DFT results

According to r2SCAN meta-GGA, Zr4SnSbN2 [P-6m2] has a ΔE_hull of 114 meV/atom, a cohesive energy of the solid of 5.98 eV/atom, a density of states at the Fermi energy of 0.51 per eV per atom, a bare Sommerfeld coefficient of 9.68 mJ/(mol K²), a D_calc of 7.55 g/cm^3 and a ΔE_f with SOC of -1.217 eV/atom.

At the r2SCAN meta-GGA level, NbPt6Cu5 [Cmmm] shows a ΔE_hull of 5 meV/atom, a cohesive energy of the solid of 5.35 eV/atom, a density of states at the Fermi energy of 0.35 per eV per atom, a bare Sommerfeld coefficient of 10.0 mJ/(mol K²), a D_calc of 15.68 g/cm^3 and a ΔE_f with SOC of -0.337 eV/atom.

According to r2SCAN meta-GGA, Eu2ZnN2 [I4/mmm] has a ΔE_hull of 0.0 meV/atom, a cohesive energy of the solid of 4.00 eV/atom, a density of states at the Fermi energy of 0.83 per eV per atom, a bare Sommerfeld coefficient of 9.80 mJ/(mol K²) and a D_calc of 7.85 g/cm^3.

According to r2SCAN meta-GGA, Sc3NiRu2In3 [P-62m] has a ΔE_hull of 62 meV/atom, a cohesive energy of the solid of 4.52 eV/atom, a density of states at the Fermi energy of 0.83 per eV per atom, a bare Sommerfeld coefficient of 17.64 mJ/(mol K²) and a D_calc of 7.49 g/cm^3.

According to r2SCAN meta-GGA, MnPd8As2 [Cm] has a ΔE_hull of 66 meV/atom, a cohesive energy of the solid of 4.15 eV/atom, a density of states at the Fermi energy of 0.39 per eV per atom, a bare Sommerfeld coefficient of 10.1 mJ/(mol K²) and a D_calc of 10.31 g/cm^3.

At the r2SCAN meta-GGA level, SrPt2Zn2 [I4/mmm] shows a ΔE_hull of 72 meV/atom, a cohesive energy of the solid of 3.91 eV/atom, a density of states at the Fermi energy of 0.34 per eV per atom, a bare Sommerfeld coefficient of 4.00 mJ/(mol K²), a D_calc of 10.55 g/cm^3 and a ΔE_f with SOC of -0.661 eV/atom.

At the r2SCAN meta-GGA level, BaAg4As3 [P4/mmm] shows a ΔE_hull of 57 meV/atom, a cohesive energy of the solid of 3.10 eV/atom, a density of states at the Fermi energy of 0.27 per eV per atom, a bare Sommerfeld coefficient of 5.20 mJ/(mol K²) and a D_calc of 7.40 g/cm^3.

According to r2SCAN meta-GGA, Ba2Al3Si [Pmm2] has a ΔE_hull of 15 meV/atom, a cohesive energy of the solid of 3.62 eV/atom, a density of states at the Fermi energy of 0.52 per eV per atom, a bare Sommerfeld coefficient of 7.32 mJ/(mol K²) and a D_calc of 3.56 g/cm^3.